DFT results

## Sn$_{4}$IrRuCa$_{2}$ in Pm, no. 6
BEEF-vdW results
N(E) within ~0.4 eV of E$_{F}$: 0.481 states/eV per atom

## Pd$_{12}$HfY$_{3}$ in P4/mmm, no. 123
r2SCAN meta-GGA results
Y 4d partial density of states at the Fermi level per eV per Y atom: 0.32
Hf 5d partial density of states at the Fermi level per eV per Hf atom: 0.37
Pd 4d partial density of states at the Fermi level per eV per Pd atom: 0.083

## CuFeCrO4 in P4122
r2SCAN+U results
principal EFG component V$_{zz}$ at the Cr site: -0.90 ×10²¹ V/m²
η$_{Q}$(Cr): 0.08
magnitude of the Cr quadrupole coupling constant: 3.25 MHz
highest Cr NQR frequency: 1.63 MHz

## BiCdBa$_{2}$Sb in Cmc2$_{1}$, no. 36
r2SCAN+rVV10 results
calculated band-gap energy: 0.56 eV

## Zn$_{3}$Au$_{5}$La$_{4}$ in Pm, no. 6
r2SCAN meta-GGA results
DOS at E$_{F}$: 0.63 per eV per atom

## Ni$_{4}$ZnO$_{5}$ in C2/m, no. 12, temperature: 300 K
r2SCAN+U results
lattice thermal conductivity along the a axis within a single 100 nm grain: 9.4 W/m·K
phonon thermal conductivity in the b direction inside one 100 nm grain: 11 W/m·K
intragranular κ$_{lat}$ along the c axis (grain size 100 nm): 9.2 W/m·K

## IrAg$_{2}$F$_{6}$ in P4$_{2}$/mnm, no. 136
r2SCAN meta-GGA results
basal-plane hole effective mass: 13 m0
hole mass parallel to the c-axis: 1.9 m0

## film of Im$\bar{3}$m Mo(110) on Fm$\bar{3}$m BaF$_{2}$(111), lattice match 2
r2SCAN+rVV10 results
remark: this method failed a lab check: work of separation
work of separation: 0.615 J m⁻²